First-principles data

r2SCAN+rVV10 predicts that tetragonal As2Cd2Mg (P42/nmc, No. 137) has a cell volume V of 246.7 Å³ and a number of formula units Z of 2. MACE-MPA-0 (machine-learned potential) gives monoclinic La2O6ScY (P21/c, No. 14) a cell volume V of 290.2 Å³ and a number of formula units Z of 2. SevenNet-0 (machine-learned potential) gives ScAlN2 (P3m1) a cell volume V of 100.0 Å³ and a number of atoms in the cell of 8. r2SCAN gives GeWO4 (P21/c) a cell volume V of 319.2 Å³, a number of formula units Z of 4 and a volume per atom of 13.30 Å³. r2SCAN gives monoclinic AsBa2SbSn (P21/m, No. 11) a cell volume V (Z = 2) of 391.7 Å³. PBEsol gives cubic Cl3Mg3P (Pm-3m, No. 221) a cell volume V of 139.7 Å³ and a number of formula units Z of 1. rigid-ion Morse (force field) gives ilmenite-type manganese metastannate (R-3, No. 148) a cell volume V (hexagonal axes) of 364.8 Å³ and a number of atoms in the cell of 30. TM predicts that Zn5Pb3Si4 (P-43m) has a cell volume V of 253.0 Å³ and a number of formula units Z of 1. PET-MAD-S 1.6 (machine-learned potential) gives tetragonal Mg4O5Zn (I4/m, No. 87) a cell volume V of 187.0 Å³ and a number of formula units Z of 2. r2SCAN+rVV10 predicts that orthorhombic EuFrMnSe3 (Cmcm, No. 63) has a cell volume V of 776.9 Å³, a number of atoms in the cell of 24 and a volume per atom of 32.37 Å³. r2SCAN gives ScNi4B2 (I41/amd) a cell volume V of 284.8 Å³ and a number of atoms in the cell of 28. PBE predicts that monoclinic protonated trititanate (Ti3O5(OH)2) (C2/m, No. 12) has a cell volume V of 577.4 Å³ and a number of formula units Z of 4. MACE-MPA-0 (machine-learned potential) gives D0a MoNi3 a cell volume V (8 atoms) of 95.82 Å³. LAK predicts that Zr4CP4 (I4/mmm) has a cell volume V of 446.7 Å³, a number of formula units Z of 2 and a volume per atom of 24.82 Å³. PBE+D3(BJ) predicts that rhombohedral Bi2MnSe2Te2 (R3m, No. 160) has a cell volume V (hexagonal axes, Z = 3) of 584.7 Å³ and a volume per atom of 27.84 Å³. PBE+U predicts that orthorhombic CsF2O2V (Pnma, No. 62) has a cell volume V (24 atoms) of 524.6 Å³ and a volume per atom of 21.86 Å³.